{"compound": "C12Cl8N4O2", "space_group": "C2/m", "method": "HSE06+D3(BJ)", "cell volume [Å³]": 837.3, "number of atoms in the cell": 52}
{"compound": "zinc blende SnS", "method": "rev-vdW-DF2", "cell volume (Z = 4) [Å³]": 272.0, "volume per atom [Å³]": 34.00}
{"compound": "Mg4RhPd3", "space_group": "R-3m, no. 166", "method": "r2SCAN meta-GGA", "cell volume (hexagonal axes, Z = 3) [Å³]": 367.9}
{"compound": "CuCd2GaSe4", "space_group": "I-4, no. 82", "method": "HSE12s", "cell volume (16 atoms) [Å³]": 405.8}
{"compound": "Sn2MoO4", "space_group": "P1, no. 1", "method": "r2SCAN+rVV10", "cell volume [Å³]": 754.3, "number of atoms in the cell": 42}
{"compound": "LuCuSnS3", "space_group": "P2_1/m, no. 11", "method": "HSE06 hybrid DFT", "cell volume [Å³]": 257.4, "number of atoms in the cell": 12}
{"compound": "γ-CuBr", "space_group": "F-43m", "method": "DFT (PBE)", "cell volume [Å³]": 187.8, "number of formula units Z": 4}
{"compound": "CaCu5-type YCu5", "method": "DFT (PBEsol)", "cell volume [Å³]": 85.66, "number of atoms in the cell": 6}